* Li6MoN4 in P42/nmc, at 300 K: r2SCAN meta-GGA cubic anharmonic force as a percentage of the harmonic force at classical thermal displacements 16, % of heat-carrying phonon scattering from 4ph processes 4, percent of lattice heat conduction due to interband phonon tunneling 6